BiYCl6 (space group P-3, no. 147) by r2SCAN+rVV10 -> conventional cell volume 388.3 Å³, number of formula units Z 2
Pb3BaCl8 (space group I4/mmm, no. 139) by r2SCAN+rVV10 -> conventional cell volume (24 atoms) 698.2 Å³, volume per atom 29.09 Å³
ordered Cs0.5K0.5Cl3 (space group P2/m, no. 10) by r2SCAN+rVV10 -> conventional cell volume 227.2 Å³, number of atoms in the cell 8, volume per atom 28.40 Å³
Ni2Ru4NbTa (space group I4/mmm, no. 139) by SevenNet-0 (machine-learned potential) -> conventional cell volume 226.3 Å³, number of formula units Z 2, volume per atom 14.15 Å³
Zn2BaSi2O7 (space group Cmcm, no. 63) by r2SCAN -> conventional cell volume (48 atoms) 673.0 Å³, volume per atom 14.02 Å³
Sn5PbS6 (space group C2/m, no. 12) by mBEEF -> conventional cell volume (24 atoms) 600.1 Å³
BiCaAsO6 (space group P312, no. 149) by PBEsol -> conventional cell volume 117.9 Å³, number of formula units Z 1
ordered PbGe0.5Sn0.5 (space group Pmm2, no. 25) by HISS -> conventional cell volume (8 atoms) 273.6 Å³, volume per atom 34.20 Å³
NaBC (space group P63/mmc, no. 194) by LDA -> conventional cell volume (6 atoms) 54.80 Å³
ZnYCsSe3 (space group Cmcm, no. 63) by r2SCAN+rVV10 -> conventional cell volume (24 atoms) 712.3 Å³, volume per atom 29.68 Å³
GaMn4Nb4Sb3 (space group P-43m, no. 215) by PBE -> conventional cell volume (Z = 1) 220.3 Å³
MgSc2Nb3N6 (space group C2/m) by r2SCAN -> conventional cell volume 258.0 Å³, number of formula units Z 2, volume per atom 10.75 Å³
AuZnAl (space group F-43m) by SevenNet-l3i5 (machine-learned potential) -> conventional cell volume (Z = 4) 226.5 Å³, volume per atom 18.87 Å³
CuAu-ordered Ga2AsSb by RPBE+D3 -> conventional cell volume 105.9 Å³, number of formula units Z 1
Al3BaLiN4 (space group P42/m, no. 84) by r2SCAN -> conventional cell volume (36 atoms) 434.5 Å³
YNiGe3 (space group Cmmm) by PBE+D3 -> conventional cell volume (20 atoms) 353.0 Å³
InSc2Te4 (space group Cmcm, no. 63) by r2SCAN -> conventional cell volume (Z = 4) 835.2 Å³, volume per atom 29.83 Å³
thortveitite (scandium pyrosilicate) by PBE -> conventional cell volume 259.4 Å³, number of formula units Z 2, volume per atom 11.79 Å³
Al2Ga4PSb5 (space group R3, no. 146) by PET-OMat-S (machine-learned potential) -> conventional cell volume (hexagonal axes) 1024 Å³, number of atoms in the cell 36
ZrCoGa2 (space group Cmcm) by PBEsol -> conventional cell volume (16 atoms) 238.9 Å³, volume per atom 14.93 Å³
SnIn2ZnN4 (space group I-4, no. 82) by r2SCAN+rVV10 -> conventional cell volume (Z = 2) 230.3 Å³
Ag2AlGaS3Te (space group P1) by HSE06 -> conventional cell volume 189.0 Å³, number of formula units Z 1
Ga2GeAs (space group P-4m2, no. 115) by r2SCAN -> conventional cell volume 91.80 Å³, number of atoms in the cell 4, volume per atom 22.95 Å³
Pb9Gd2La (space group P-3m1, no. 164) by r2SCAN -> conventional cell volume (Z = 1) 352.3 Å³
U3NiNa4N8 (space group C2/m, no. 12) by r2SCAN -> conventional cell volume 448.6 Å³, number of atoms in the cell 32
copper by PBEsol -> conventional cell volume (4 atoms) 44.88 Å³
Be2BCN (space group P63/mmc) by HSE06 -> conventional cell volume 67.80 Å³, number of formula units Z 2
cobalt difluoride (space group P42/mnm, no. 136) by rVV10 -> conventional cell volume (Z = 2) 71.52 Å³
GaCo (space group P213, no. 198) by AM05 (remark: doubtful) -> conventional cell volume (Z = 4) 94.87 Å³
ZnPt2Y2 (space group Immm, no. 71) by r2SCAN -> conventional cell volume (Z = 2) 205.2 Å³
HfSi2N4 (space group P21/m, no. 11) by PBEsol -> conventional cell volume (14 atoms) 171.1 Å³
Zn2BeTe3 (space group Imm2, no. 44) by BLYP+U -> conventional cell volume (Z = 2) 345.5 Å³, volume per atom 28.79 Å³